Computed values

Task: estimate the r²SCAN+rVV10 result for C12H16NiO2S8 [P-1].
Answer: unit-cell volume 466.0 Å³ and number of formula units Z 1

Task: estimate the vdW-DF3-opt1 result for SrCu₂O₃ [Cmmm].
Answer: unit cell volume 156.1 Å³ and number of formula units Z 2

Q: What does r²SCAN+U give for Rb₂MnTeO₆ [P3̄1c]?
A: The unit-cell volume (20 atoms) is 307.4 Å³.

Q: What does r2SCAN give for LaNiH4 [Cmcm]?
A: The unit cell volume is 228.0 Å³ and the number of atoms in the cell is 24.

Task: estimate the PBEsol result for HgZn₃S₄ [P3m1].
Answer: cell volume V (8 atoms) 164.9 Å³

Task: estimate the LDA result for KTe (dipotassium ditelluride) [Pbam].
Answer: unit-cell volume 253.5 Å³ and number of atoms in the cell 8

Q: What does PET-OMAD-S (machine-learned potential) give for Zn₄S₃Te [R3m]?
A: The unit cell volume (hexagonal axes) is 509.9 Å³, the number of atoms in the cell is 24 and the volume per atom is 21.25 Å³.

Task: estimate the LAK result for ScAgPtZn [F4̄3m].
Answer: unit cell volume (16 atoms) 280.0 Å³

Task: estimate the PBE result for Ta2Nb2B3C [Cmcm].
Answer: cell volume 366.1 Å³, number of atoms in the cell 32 and volume per atom 11.44 Å³

Q: What does r2SCAN give for Ta₃Ga₇Al₂ [C2/m]?
A: The volume of the unit cell is 373.4 Å³ and the number of atoms in the cell is 24.

Q: What does r2SCAN give for MgO₂ (magnesium dioxide) [Cmcm]?
A: The unit-cell volume is 122.1 Å³ and the number of formula units Z is 4.

Task: estimate the rVV10 result for Ge₃H₁₂AlN [R3m].
Answer: unit cell volume (hexagonal axes, 51 atoms) 615.5 Å³

Task: estimate the PET-OMAD-S (machine-learned potential) result for HfZrTa₂Ge₂ [I4mm].
Answer: volume of the conventional unit cell 217.0 Å³ and number of formula units Z 2

Task: estimate the LDA result for Co₂Te₃ [R3̄] (remark: doubtful).
Answer: unit cell volume (hexagonal axes) 580.9 Å³, number of atoms in the cell 30 and volume per atom 19.36 Å³

Q: What does r2SCAN give for Li₂Mg₃Al₂Te₂Se₅ [P3̄m1]?
A: The unit cell volume is 337.8 Å³ and the number of formula units Z is 1.

Task: estimate the r2SCAN result for TaBe [Cmcm].
Answer: unit-cell volume 104.3 Å³, number of atoms in the cell 8 and volume per atom 13.04 Å³